Task: estimate the r²SCAN result for tetragonal AgCNH2S2 in I-42d, #122.
Answer: n (E ⊥ c) 2.284 and refractive index for polarisation parallel to the c-axis 2.158

Task: estimate the r²SCAN result for Ag3VO4 in I-42m.
Answer: n (E ⊥ c) 2.228 and refractive index for polarisation parallel to the c-axis 2.253

Experiment gives AlP (zincblende, F-43m) a refractive index of 3 (at 500 nm) and a refractive index of 3 (298 K).
Q: What does r²SCAN give for wurtzite aluminium phosphide?
A: The n (E ⊥ c) is 2.698 and the refractive index for polarisation parallel to the c-axis is 2.752.

Experimentally, BN (hexagonal (h-BN), P63/mmc) has a refractive index of 2.1 (in the basal plane). Experimentally, BN (phase not stated) has a refractive index of 2.05 (along c, at 540-3540 GHz).
Task: estimate the r²SCAN and r²SCAN+rVV10 result for orthorhombic BN (boron nitride) in Fmm2, #42.
Answer: na 2.110, refractive index for light polarized along the b axis 1.617 and refractive index for polarisation parallel to the c-axis 2.117